Simulation summary

formula; symmetry; system; functional; remark; result
Mg12Zn6Ga; R-3; -; r2SCAN; -; "abs(CQ) for Ga 1.55 MHz; max. NQR freq. (Ga) 0.774 MHz"
FeGa₂Ta₆; P6̄2m, No. 189; -; r2SCAN; -; ⟨ε2^inter⟩ (800–2500 nm) 38
La₃P₂; R3̄m, No. 166; -; r2SCAN+rVV10; -; "La 5d orbital occupancy per atom 2.1; La 4f orbital occupancy per atom 0.1; occupied La 4f band center relative to the Fermi level -1.88 eV; P 3p orbital occupancy per atom 3.8; occupied P 3p band center relative to the Fermi level -2.42 eV"
rutile-type RuO₂(100)/cubic AlP(110) stack; -; -; r2SCAN+rVV10; -; "shortest interatomic distance across the interface 1.66 Å; interfacial dipole energy 0.59 eV"
C18H12CrN3O2; P-1; -; r2SCAN+rVV10; -; magnetic moment 0.0 Bohr magnetons per atom
Cu₂GeMgTe₄; I4̄2m, No. 121; -; MACE-MPA-0 (machine-learned potential); -; lowest zone-center optical phonon frequency (negative if imaginary) 46.39 cm-1
Cu₄P₁₀Sn; R3m, No. 160; Se on the P site, Wyck. 9b, frac. coords. 0.16 0.84 0.83; r2SCAN with HSE06 band edges; -; "(+1/0) level relative to the valence band maximum 1.03 eV; (+1/0) level's depth below the conduction band minimum 0.01 eV"
AsIn₃SSe₂; Pmn2₁, No. 31; -; r2SCAN+rVV10; -; "slope of Eg versus pressure 14.4 meV/GPa; calculated change in band gap per unit volumetric strain -0.44 eV; calculated volume deformation potential of the minimum direct band gap -0.43 eV; bulk modulus B 30.5 GPa"
O₆SnSr₂Zr; Fm3̄m, No. 225; -; r2SCAN; -; calculated smallest direct gap 5.014 eV
BiPPd₃; Imma, No. 74; -; r2SCAN; -; calculated energy band gap 0.0 eV
ZrTi2Ga5; I4/mmm; -; r2SCAN; -; "interband ε2 at 3 eV 21; interband ε2 at 5 eV 14"
BaSe₂ (barium diselenide); C2/c, No. 15; neutral Ba vacancy, Ba-rich chemical potentials; r2SCAN+rVV10; -; total moment difference (final − initial) 0.0 μ_B
W3MoS8; P-6m2; Mo 3d core level, reference: molybdenum, in space group 229; r2SCAN; -; "BE relative to the VBM 228.79 eV; BE shift 0.89 eV; initial-state contribution to the core-level shift 0.65 eV; relaxation contribution to the binding energy shift 0.24 eV"
AsNZr₃; Cmcm, No. 63; -; r2SCAN; -; "spectral width of the indefinite-permittivity range 0.00 eV; ⟨ε2^inter⟩ (800–2500 nm) 37"
Ba3Hf2O7; I4/mmm; -; r2SCAN; -; "root-mean-square displacement of Ba along one axis at 0 K 0.036 Å; root-mean-square displacement of Hf along one axis at 0 K 0.027 Å; root-mean-square displacement of O along one axis at 0 K 0.062 Å"
monolayer SnS in contact with WSi₂(110); -; -; r2SCAN+rVV10 with HSE06 band edges; this method failed a lab check: a barrier's change between two contacts, against spectra; "electron barrier height 0.80 eV; hole barrier height 1.338 eV"